Calculated properties

Q: What does r2SCAN give for Ni2In3 (space group P-3m1, #164)?
A: The average linear thermal expansivity at room temperature is 14.4 10⁻⁶/K, the mean CLTE, 300 K to 1000 K is 14.9 10⁻⁶/K, the fully quasi-harmonic thermal expansion coefficient at room temperature is 15.7 10⁻⁶/K, the electronic part of the thermal expansion is 0.1 10⁻⁶/K, the Grüneisen parameter γ at room temperature is 2.02 and the thermal pressure coefficient at room temperature is 4.6 MPa/K.

Task: estimate the r2SCAN result for B31 rhodium silicide.
Answer: average linear thermal expansivity at room temperature 8.8 10⁻⁶/K, fully quasi-harmonic thermal expansion coefficient at room temperature 9.3 10⁻⁶/K, Grüneisen parameter γ at room temperature 1.92, thermal pressure coefficient at room temperature 5.1 MPa/K and relative volume increase due to zero-point motion 0.50 % of volume

Q: What does r2SCAN give for 6H-perovskite Ba3ZnSb2O9?
A: The average linear thermal expansivity at room temperature is 12.9 10⁻⁶/K, the mean CLTE, 300 K to 1000 K is 14.0 10⁻⁶/K, the fully quasi-harmonic thermal expansion coefficient at room temperature is 14.1 10⁻⁶/K, the Grüneisen parameter γ at room temperature is 1.84, the thermal pressure coefficient at room temperature is 4.3 MPa/K and the relative volume increase due to zero-point motion is 0.68 % of volume.

Q: What does r2SCAN give for NbRh3 (space group Pm-3m, #221)?
A: The average linear thermal expansivity at room temperature is 7.9 10⁻⁶/K, the mean CLTE, 300 K to 1000 K is 8.3 10⁻⁶/K, the fully quasi-harmonic thermal expansion coefficient at room temperature is 8.3 10⁻⁶/K, the electronic part of the thermal expansion is 0.1 10⁻⁶/K, the Grüneisen parameter γ at room temperature is 2.33 and the thermal pressure coefficient at room temperature is 6.4 MPa/K.

Task: estimate the r2SCAN result for ScFe6Ga6 (space group Immm, #71).
Answer: average linear thermal expansivity at room temperature 13.5 10⁻⁶/K, mean CLTE, 300 K to 1000 K 14.4 10⁻⁶/K, fully quasi-harmonic thermal expansion coefficient at room temperature 14.5 10⁻⁶/K, electronic part of the thermal expansion 0.1 10⁻⁶/K, Grüneisen parameter γ at room temperature 1.70 and thermal pressure coefficient at room temperature 4.7 MPa/K

Q: What does r2SCAN give for ordered In0.75Ga0.25N (space group Cm, #8)?
A: The average linear thermal expansivity at room temperature is 4.2 10⁻⁶/K, the mean CLTE, 300 K to 1000 K is 5.6 10⁻⁶/K, the fully quasi-harmonic thermal expansion coefficient at room temperature is 4.3 10⁻⁶/K, the Grüneisen parameter γ at room temperature is 0.85, the thermal pressure coefficient at room temperature is 1.9 MPa/K and the relative volume increase due to zero-point motion is 0.62 % of volume.

Task: estimate the r2SCAN result for LaMn4Al8 (space group I4/mmm, #139).
Answer: average linear thermal expansivity at room temperature 14.9 10⁻⁶/K, fully quasi-harmonic thermal expansion coefficient at room temperature 16.1 10⁻⁶/K, electronic part of the thermal expansion 0.4 10⁻⁶/K, Grüneisen parameter γ at room temperature 1.58, thermal pressure coefficient at room temperature 3.7 MPa/K and relative volume increase due to zero-point motion 0.77 % of volume

Task: estimate the r2SCAN result for BaPd (space group Cmcm, #63).
Answer: average linear thermal expansivity at room temperature 17.0 10⁻⁶/K, fully quasi-harmonic thermal expansion coefficient at room temperature 18.8 10⁻⁶/K, electronic part of the thermal expansion 0.1 10⁻⁶/K, Grüneisen parameter γ at room temperature 1.24, thermal pressure coefficient at room temperature 1.7 MPa/K and relative volume increase due to zero-point motion 0.27 % of volume

Task: estimate the r2SCAN result for Hf2ZrN2 (space group R-3m).
Answer: average linear thermal expansivity at room temperature 6.3 10⁻⁶/K, mean CLTE, 300 K to 1000 K 7.2 10⁻⁶/K, fully quasi-harmonic thermal expansion coefficient at room temperature 6.5 10⁻⁶/K, Grüneisen parameter γ at room temperature 1.63, thermal pressure coefficient at room temperature 4.0 MPa/K and relative volume increase due to zero-point motion 0.47 % of volume

Task: estimate the r²SCAN+rVV10 result for cadmium selenide (CdSe) (space group R3m, #160).
Answer: average linear thermal expansivity at room temperature 2.7 10⁻⁶/K, mean CLTE, 300 K to 1000 K 3.0 10⁻⁶/K, fully quasi-harmonic thermal expansion coefficient at room temperature 2.8 10⁻⁶/K, Grüneisen parameter γ at room temperature 0.31, thermal pressure coefficient at room temperature 0.43 MPa/K and relative volume increase due to zero-point motion 0.29 % of volume
In experiments on CdSe (P63mc), the linear thermal expansion coefficient is 3.8 10⁻⁶/K (300 K).

Task: estimate the r2SCAN result for GaAl3As4 (space group P-43m).
Answer: average linear thermal expansivity at room temperature 5.0 10⁻⁶/K, mean CLTE, 300 K to 1000 K 5.8 10⁻⁶/K, fully quasi-harmonic thermal expansion coefficient at room temperature 5.1 10⁻⁶/K, Grüneisen parameter γ at room temperature 0.69, thermal pressure coefficient at room temperature 1.1 MPa/K and relative volume increase due to zero-point motion 0.42 % of volume